{"compound": "NbHfCSb", "space_group": "P63mc, No. 186", "method": "PET-OMat-S (machine-learned potential)", "cell volume V [Å³]": 134.1, "number of formula units Z": 2}
{"compound": "Ga2In2NSb3", "space_group": "R-3m, No. 166", "method": "optPBE-vdW", "cell volume V (hexagonal axes, Z = 3) [Å³]": 550.8}
{"compound": "CuYOTe", "space_group": "P4/nmm, No. 129", "method": "DFT-r2SCAN", "cell volume V [Å³]": 148.9, "number of formula units Z": 2}
{"compound": "calcium titanium nitride Ca4TiN4", "space_group": "P-1, No. 2", "method": "DFT-r2SCAN", "cell volume V (Z = 2) [Å³]": 281.7}
{"compound": "intermetallic CuAl", "space_group": "R-3m, No. 166", "method": "DFT-PBE", "cell volume V (hexagonal axes, 12 atoms) [Å³]": 168.2, "volume per atom [Å³]": 14.02}
{"compound": "intermetallic WCu5", "space_group": "C2/m, No. 12", "method": "EAM (force field)", "cell volume V [Å³]": 158.1, "number of formula units Z": 2, "volume per atom [Å³]": 13.18}
{"compound": "magnesiochromite (magnesium chromite)", "method": "revTPSS", "cell volume V (56 atoms) [Å³]": 581.8}
{"compound": "Sn3S3Se2Te", "space_group": "Cm, No. 8", "method": "r2SCAN+D3(BJ)", "cell volume V [Å³]": 463.7, "number of atoms in the cell": 18}
{"compound": "C8H20Cu2I2N4S4", "space_group": "P-1, No. 2", "method": "rVV10", "cell volume V [Å³]": 487.4, "number of atoms in the cell": 40, "volume per atom [Å³]": 12.19}
{"compound": "sodium arsenide", "space_group": "P63/mmc, No. 194", "method": "DFT-r2SCAN", "cell volume V [Å³]": 197.4, "number of formula units Z": 2}
{"compound": "potassium copper antimonide K2CuSb", "space_group": "Cmcm, No. 63", "method": "DFT-r2SCAN", "cell volume V [Å³]": 519.7, "number of formula units Z": 4}
{"compound": "potassium tritelluride", "space_group": "Pnma, No. 62", "method": "DFT-PBEsol", "cell volume V (20 atoms) [Å³]": 722.0, "volume per atom [Å³]": 36.10}
{"compound": "VW3", "space_group": "Immm", "method": "DFT-HSE06", "cell volume V (Z = 2) [Å³]": 120.8}
{"compound": "lanthanum manganese copper germanide LaMnCuGe2", "space_group": "I-4m2, No. 119", "method": "DFT-PBE", "cell volume V [Å³]": 189.4, "number of atoms in the cell": 10}
{"compound": "kappa-alumina", "method": "PET-MAD-S 1.6 (machine-learned potential)", "cell volume V [Å³]": 359.8, "number of formula units Z": 8, "volume per atom [Å³]": 8.994}
{"compound": "manganese zirconium iodide MnZr6I12", "space_group": "R-3, No. 148", "method": "r2SCAN+rVV10", "cell volume V (hexagonal axes, Z = 3) [Å³]": 1918}